{"compound": "Mo₂HfSi₂C₅", "space_group": "R3m, #160", "method": "HSE06", "cell volume (hexagonal axes) [Å³]": 369.4, "number of atoms in the cell": 30}
{"compound": "HgNa₂SiTe₄", "space_group": "I-42m, #121", "method": "r2SCAN", "cell volume V [Å³]": 482.6, "number of formula units Z": 2}